Calculated properties

DFT-r2SCAN gives stannite Cu2BeSnSe4 a net moment of 0.00 μB/formula unit.
r²SCAN+rVV10 predicts that monoclinic K3Ba2TaO6 in C2/m has a net moment of 0.00 μB/formula unit.
optB88-vdW gives LiY2RuO6 in P21/c (remark: another spin order may be lower) a net moment of 3.0 μB/formula unit.
DFT-r2SCAN predicts that cubic Co20Ni3B6 in Fm-3m has a net moment of 32.03 μB/formula unit.
HISS gives monoclinic C8H5NiS5 in P21 (remark: other calculations of this phase find no net moment) a net moment of 1.00 μB/formula unit.
DFT-r2SCAN gives Ca2MnO3Cl in P4/nmm a net moment of 0.00 μB/formula unit.
r²SCAN+U gives monoclinic FePO4 in P21/c a net moment of 0.00 μB/formula unit.
DFT-r2SCAN gives trigonal TiCoRu2Al2 in P-3m1 a net moment of 0.00 μB/formula unit.
DFT-r2SCAN predicts that Mn2IrAl in P1 has a net moment of 0.00 μB/formula unit.
PBE+U predicts that monoclinic CuPVO4 in P21/c has a net moment of 0.00 μB/formula unit.
HISS gives hexagonal URhAl in P-62m (remark: other calculations of this phase find no net moment) a net moment of 2.23 μB/formula unit.
r²SCAN+U predicts that Fe4Ta2O9 in Cc has a net moment of 0.00 μB/formula unit.
DFT-r2SCAN gives monoclinic Ba5Pd3 in C2/m a net moment of 0.00 μB/formula unit.
r²SCAN+U gives CsLaCoO4 in P21/m a net moment of 0.00 μB/formula unit.
r²SCAN+rVV10 gives monoclinic RbKGe2Cl6 in Pc a net moment of 0.00 μB/formula unit.
r²SCANh predicts that Ra2YTaO6 in Fm-3m has a net moment of 0.00 μB/formula unit.
r²SCAN+rVV10 gives tetragonal Zr5In4Al in P4/mmm a net moment of 0.00 μB/formula unit.
DFT-r2SCAN gives tetragonal SrIn4 in I4/mmm a net moment of 0.00 μB/formula unit.
r²SCAN+rVV10 predicts that monoclinic TiSn2O4 in C2/m has a net moment of 0.00 μB/formula unit.
r²SCAN+rVV10 predicts that hexagonal V2MoS6 in P-6m2 (remark: another spin order may be lower) has a net moment of 1.95 μB/formula unit.
PBEsol+SOC predicts that Heusler TaCo2Al has a net moment of 1.94 μB/formula unit.
DFT-r2SCAN predicts that tetragonal BaIrGe3 in P4/nmm has a net moment of 0.00 μB/formula unit.
DFT (LDA) gives tetragonal MnPd4 in I4/m (remark: not the ground state) a net moment of 4.69 μB/formula unit.
DFT-r2SCAN gives tetragonal CsCaBi in P4/nmm a net moment of 0.00 μB/formula unit.
DFT-r2SCAN predicts that cubic Na3Rh4Si4 in I-43m has a net moment of 0.00 μB/formula unit.
r²SCAN+rVV10 predicts that CuSe2 in Pa-3 has a net moment of 0.00 μB/formula unit.
AM05 predicts that Fe2Pd4CuPt in Cmmm (remark: another spin order may be lower) has a net moment of 7.66 μB/formula unit.
HSE06+D3 gives cubic SnTe3O8 in Ia-3 a net moment of 0.00 μB/formula unit.
WC predicts that Fe3Co2Ni in P4/mmm has a net moment of 12.58 μB/formula unit.
DFT-r2SCAN gives cubic DyCu4Hg in F-43m (remark: 4f moments left out) a net moment of 0.00 μB/formula unit.
r²SCAN+rVV10 gives CsRbCl in R3m a net moment of 0.00 μB/formula unit.
TM predicts that rhombohedral AsCrF6 in R-3 (remark: another spin order may be lower) has a net moment of 3.00 μB/formula unit.